Within r2SCAN meta-GGA, Ag2Li2KNBr2 (R-3m, #166) is found to have a ρ of 4.547 g/cm^3, an average nearest-neighbour interatomic distance of 2.477 Å, a unit cell dimension a of 3.886 Å, a lattice parameter c of 37.07 Å, a nearest-neighbor distance averaged over Li atoms of 2.253 Å and a nearest-neighbor distance averaged over Ag atoms of 2.124 Å.
Si-Al-La-O glass (cation ratio Si:Al:La = 37:33:30) was studied in r²SCAN+rVV10 (remark: a learned potential made the glass), where its mass density equals 3.97 g/cm^3.
Within r2SCAN meta-GGA, Ag4Hf4ScY3 (Cm, #8) is found to have a ρ of 8.918 g/cm^3, an average nearest-neighbour interatomic distance of 2.988 Å, a unit cell dimension a of 6.705 Å, a unit-cell edge length b of 10.14 Å, a lattice parameter c of 8.154 Å and a lattice angle β of the conventional cell of 101.9 °.
Within r2SCAN meta-GGA, Co4NbTi (R3m, #160) (remark: doubtful) is found to have a ρ of 8.225 g/cm^3, an average nearest-neighbour interatomic distance of 2.497 Å, a unit cell dimension a of 9.504 Å and a lattice parameter c of 11.66 Å.
Within r²SCAN+rVV10, rock-salt LaS is found to have a ρ of 5.62 g/cm^3, a formation energy with respect to competing phases of -146 meV per atom, an atomization energy per atom of 6.10 eV/atom and a total density of states (TDOS) at EF of 0.57 per eV per atom. Measurements on it find a density of 5.61 g/cm³ (x-ray) and a cohesive energy of 281.16 kcal/mol.
K3PO4 (Pnma, #62) was studied in r2SCAN meta-GGA, where its ρ equals 2.75 g/cm^3, its formation energy with respect to competing phases equals -182 meV per atom and its atomization energy per atom equals 4.55 eV/atom. When it is measured, the density is 2.564 g/cm³ (orthorhombic, 290 K).
amorphous In56Si25Sn11Zn8 oxide was studied in r²SCAN+rVV10 (remark: a learned potential made the glass), where its mass density equals 5.61 g/cm^3.
Rb2TeO3 (P-3, #147) was studied in r2SCAN meta-GGA, where its ρ equals 4.18 g/cm^3, its formation energy with respect to competing phases equals -108 meV per atom and its atomization energy per atom equals 3.66 eV/atom.
KBaInWO6 (F-43m) was studied in r2SCAN meta-GGA, where its ρ equals 6.95 g/cm^3, its formation energy with respect to competing phases equals 2 meV per atom and its atomization energy per atom equals 5.49 eV/atom.
V5MnCoN7 (P3m1, #156) was studied in r2SCAN meta-GGA, where its ρ equals 6.51 g/cm^3, its formation energy with respect to competing phases equals 43 meV per atom, its atomization energy per atom equals 5.64 eV/atom and its total density of states (TDOS) at EF equals 0.14 per eV per atom.
Within HSE06 hybrid DFT, Cs2Pd3Se4 (Fmmm) is found to have a ρ of 5.488 g/cm^3, an average nearest-neighbour interatomic distance of 2.752 Å, a unit cell dimension a of 6.574 Å, a unit-cell edge length b of 11.15 Å, a lattice parameter c of 14.87 Å and a Pd-site bond length averaged over the 4 nearest neighbours of 2.464 Å.
Within r2SCAN meta-GGA, Ge4Te5 (P-3m1, #164) is found to have a ρ of 5.88 g/cm^3, a formation energy with respect to competing phases of 36 meV per atom, an atomization energy per atom of 3.01 eV/atom and a total density of states (TDOS) at EF of 0.35 per eV per atom.
Within r2SCAN meta-GGA, LaSr3 (P6_3/mmc, #194) is found to have a ρ of 3.28 g/cm^3.
Within r²SCAN+rVV10, Th8GdPb7Cl48 (P-3, #147) is found to have a ρ of 4.32 g/cm^3, a formation energy with respect to competing phases of 102 meV per atom, an atomization energy per atom of 4.31 eV/atom and a total density of states (TDOS) at EF of 0.37 per eV per atom.
Within r²SCAN+rVV10, MoMnRh6 (P-6m2) is found to have a ρ of 11.60 g/cm^3, a formation energy with respect to competing phases of 21 meV per atom, an atomization energy per atom of 5.79 eV/atom and a total density of states (TDOS) at EF of 0.69 per eV per atom.
Ag2InAlSe4 (I-4) was studied in r2SCAN meta-GGA, where its ρ equals 5.31 g/cm^3, its formation energy with respect to competing phases equals 1 meV per atom and its atomization energy per atom equals 3.37 eV/atom.